Simulation summary

Q: What does r2SCAN+rVV10 give for TiSnSe3 in P21/m, No. 11?
A: The work function of the layer is 5.20 eV, the monolayer total magnetic moment is 0.11 μB per formula unit, the layer thickness d (between outermost atomic centres) is 6.38 Å, the interlayer distance in the bulk crystal is 9.22 Å and the d_min (interlayer, atom to atom) is 3.72 Å.

Task: estimate the MACE-MPA-0 (machine-learned potential) result for PtBiTe in Pmn21.
Answer: mean atomic volume 26.9 Å3/atom

Task: estimate the r2SCAN result for Ca2Co5C4 in Fmmm, No. 69.
Answer: plasma energy 3.14 eV, vF,rms 3.19 ×10⁵ m/s, bulk resistivity × electron mean free path 17.0 ×10⁻¹⁶ Ω m², minimum unscreened plasma frequency 2.34 eV, Drude plasma energy (maximum over directions) 3.80 eV and ρλ product along the best axis 11.4 ×10⁻¹⁶ Ω m²

Task: estimate the r2SCAN+rVV10 result for monolayer MoS2 stacked on monolayer MgAl2S4.
Answer: E_bind 14.76 meV/Å², interlayer distance 3.454 Å and interface dipole 0.111 eV

Q: What does r2SCAN give for TaFeGe in P4/nmm?
A: The Neel temperature is 1470 K, the mean-field critical temperature is 2420 K, the θCW is 2240 K and the total magnon bandwidth W_mag is 878 meV.

Q: What does r2SCAN give for YbF3 in Pnma (at 600 K)?
A: The lattice thermal conductivity κL in the a direction is 2.7 W/(m K), the κ_lat (b axis) is 2.5 W/(m K) and the κL along c is 1.7 W/(m K).

Q: What does rVV10 give for TaPtSe3Te in Cm, No. 8?
A: The minimum optical phonon frequency ω_min at the Γ point (imaginary modes negative) is 64.32 cm⁻¹.

Task: estimate the r2SCAN result for GaAl(BO3)2 in R-3, No. 148.
Answer: distance to the convex hull 0.0 meV per atom, E_coh 6.24 eV atom⁻¹ and mass density 4.32 g/cm3

Task: estimate the HSE12 result for ScPtNi2 in P4/mmm, No. 123 (at 10 GPa).
Answer: minimum optical phonon frequency ω_min at the Γ point (imaginary modes negative) 163.3 cm⁻¹

Q: What does r2SCAN give for pyrochlore Lu2Rh2O7?
A: The 5d orbital population per Lu atom (occupied states) is 1.1, the band center ε_5d − EF of occupied Lu states is -4.15 eV, the 4f orbital population per Lu atom (occupied states) is 14, the band center ε_4f − EF of occupied Lu states is -3.03 eV, the 4d orbital population per Rh atom (occupied states) is 6.9 and the band center ε_4d − EF of occupied Rh states is -3.15 eV.

Q: What does r2SCAN+rVV10 with HSE06 band edges give for a La atom occupying an Ac lattice site (La_Ac) in AcCl3 (actinium chloride) in P63/m, No. 176 (in the growth that favours it most) (remark: further charges may be stable)?
A: The ΔEf(q = 0) with the Fermi energy at the VBM is 0.02 eV.

Task: estimate the r2SCAN with HSE06 band edges result for interstitial N (N_i) in SrBe2N2 in I4/mcm, No. 140 (in the growth that favours it most).
Answer: ΔEf(q = +1) with the Fermi energy at the VBM 2.45 eV, ΔEf(q = 0) with the Fermi energy at the VBM 3.28 eV, ΔEf(q = -1) with the Fermi energy at the VBM 4.82 eV, ΔEf(q = -2) with the Fermi energy at the VBM 8.22 eV and ΔEf(q = -3) with the Fermi energy at the VBM 11.23 eV

Q: What does r2SCAN+U+rVV10 give for KV2Br8 in C2/m, No. 12?
A: The K-site Vzz is -1.28 ×10²¹ V/m², the η of the EFG at K is 0.20, the size of the K NMR quadrupolar coupling CQ is 1.87 MHz, the highest nuclear quadrupole resonance frequency of potassium is 0.941 MHz, the V-site Vzz is -3.90 ×10²¹ V/m² and the η of the EFG at V is 0.24.

Task: estimate the r2SCAN+rVV10 result for TiSi2(111) (Fddd)/monoclinic Al2O3(100).
Answer: shortest film–substrate distance 2.80 Å and interface dipole 0.332 eV

Q: What does r2SCAN+rVV10 with HSE06 band edges give for ML BiOI in contact with Ga(010) (remark: this method failed a lab check: a barrier's change between two contacts, against spectra)?
A: The Schottky barrier height for holes is 2.32 eV.

Task: estimate the PBE result for sillenite-type bismuth silicon oxide.
Answer: calculated E_gap 2.44 eV
In the lab, it shows a band gap of 3.2 eV (single crystal).

Q: What does r2SCAN+rVV10 give for C16H18Br2N2NiO2S4 in P-1, No. 2?
A: The volume magnetization μ0M is 0.044 T.

Task: estimate the r2SCAN+rVV10 result for Ba2BiInSe5 in Cmc21, No. 36.
Answer: total-energy difference E(nonpolar reference) − E(polar) 112 meV per atom

Q: What does HSE06 give for Cs2Sr3Ti4O11F2 in Fmm2, No. 42?
A: The calculated E_gap is 3.45 eV.

Q: What does r2SCAN give for Ba3BeON2 in P4/mmm?
A: The dNN(Be–N) is 1.55 Å, the dNN(Ba–O) is 2.60 Å and the dNN(Ba–N) is 2.86 Å.

Task: estimate the r2SCAN result for Pt3Ag5 in Cmmm (+2.25% shear strain between [100] and [010]).
Answer: calculated E_gap 0.00 eV

Q: What does r2SCAN give for tetragonal double perovskite Sr2CdWO6?
A: The CBM effective mass is 3.30 m_0.

Q: What does HSE06 give for Mg2CrO4 in Pbcm, No. 57?
A: The calculated E_gap is 1.86 eV.

Task: estimate the r2SCAN+D3 result for Fe2Ge3 in P-4c2.
Answer: formation energy per atom 0.06 eV atom⁻¹

Q: What does r2SCAN+rVV10 with HSE06 band edges give for the cubic TaN(100)/cubic InSb(100) interface (remark: this method failed a lab check: a barrier's change between two metals on one substrate)?
A: The Schottky barrier height for electrons is -0.08 eV and the Schottky barrier height for holes is 0.17 eV.

Q: What does HSE06 + SOC give for holes in CaSeF6 in R-3?
A: The thermopower at 300 K for a doping level of 1e+18 cm⁻³ is 707 μV/K, the thermopower at 300 K for a doping level of 1e+19 cm⁻³ is 509 μV/K, the thermopower at 300 K for a doping level of 1e+20 cm⁻³ is 319 μV/K and the thermopower at 300 K for a doping level of 1e+21 cm⁻³ is 155 μV/K.

Q: What does r2SCAN give for Y2FeCuC in P4/mmm?
A: The Y-site Vzz is -18.1 ×10²¹ V/m², the η of the EFG at Y is 0.20, the Fe-site Vzz is -13.9 ×10²¹ V/m², the η of the EFG at Fe is 0.00, the Cu-site Vzz is -0.16 ×10²¹ V/m² and the η of the EFG at Cu is 0.00.

Task: estimate the r2SCAN result for C14 VBe2.
Answer: plasma energy 2.87 eV, vF,rms 2.38 ×10⁵ m/s, bulk resistivity × electron mean free path 15.4 ×10⁻¹⁶ Ω m², minimum unscreened plasma frequency 2.76 eV, Drude plasma energy (maximum over directions) 2.92 eV and ρλ product along the best axis 14.3 ×10⁻¹⁶ Ω m²

Q: What does r2SCAN give for Ba5LaSi6 in Pnma, No. 62 (remark: metallic, and in good metals electrons carry most of the heat)?
A: The B/G is 1.55, the vl is 3.90 km/s, the shear wave velocity is 2.30 km/s, the vm is 2.55 km/s, the TD is 239 K and the κ_min is 0.47 W/(m K).

Q: What does r2SCAN+rVV10 with HSE06 band edges give for tetragonal TlInSe2(110)/trigonal SnSe2(0001)?
A: The VBM of TlInSe2 relative to SnSe2 is 1.18 eV and the CBM of TlInSe2 relative to SnSe2 is 0.862 eV.

Task: estimate the HSEsol result for Zr2Ga in I4/mcm, No. 140.
Answer: unit-cell parameter a 6.644 Å and c-axis length 5.390 Å
Experiment gives it a = 6.712, c = 5.443 Å (CuAl2 type).

Task: estimate the r2SCAN and HSE06 result for BaCrSeO6 in C2.
Answer: elastic constant C44 35.8 GPa, elastic constant C55 39.7 GPa, elastic constant C66 42.0 GPa, elastic constant C15 19.8 GPa, elastic constant C25 -19.3 GPa and elastic constant C35 2.6 GPa